| Formula | Space group | System | Method | Remark | Result |
|---|---|---|---|---|---|
| C6 Ca1 | #194 | - | r²SCAN | - | ε<sub>1</sub> at 633 nm -6.5; imaginary relative permittivity (2nk) at 633 nm 2.3 |
| Ca2 H1 Na1 O9 Si3 | #2 | N<sub>O</sub>, most favourable growth environment for this defect, position 2i, (x, y, z) = (0.23, 0.59, 0.6) | r2SCAN with HSE06 band edges | - | energy of formation for net charge +1 with the electron chemical potential at the VBM 3.30 eV; energy of formation for net charge 0 with the electron chemical potential at the VBM 3.64 eV; energy of formation for net charge -1 with the electron chemical potential at the VBM 6.48 eV |
| Ag1 In2 Mg6 | #189 | - | r²SCAN | - | CIELAB lightness L* 92; redness (a*) 1; color parameter b* -1; C* (CIELAB color) 1 |
| HfZn2Ga | P4/mmm | - | Eliashberg theory (on r2SCAN's linear response, with PBEsol's spin-orbit correction) | - | linear specific heat coefficient γ<sub>el</sub> (r2SCAN, incl. any SOC correction) 3.06 mJ/(mol K²); anisotropic Eliashberg Tc with the r2SCAN functional (incl. SOC correction, if any) 0.0 K; electron-phonon coupling constant λ 0.25; superconducting critical temperature T<sub>c</sub> (isotropic Migdal–Eliashberg, r2SCAN, with any spin–orbit coupling correction) 0.0 K; λ⟨ω²⟩ (r2SCAN, with any SOC correction) 67 meV²; ω<sub>ln</sub> 14.5 meV |
| Ba1 Cr2 Se4 | #59 | - | r2SCAN+rVV10 | - | energy separation to the next valence band of the same spin 0.01 eV |
| IrSn/GaN(000-1) | - | - | r2SCAN with HSE06 band edges | this method failed its lab check | electron Schottky barrier 1.35 eV; hole Schottky barrier 1.81 eV |
| F4 La2 S2 Sr1 | #139 | V<sub>F</sub> | r2SCAN with HSE06 band edges | - | charge-state transition level (0/+1) referenced to the VBM 2.70 eV; charge-state transition level (0/+1) under the CBM 0.04 eV |
| Ag3 P1 S3 | #15 | - | HSE | - | calculated band gap E<sub>g</sub> 2.5 eV |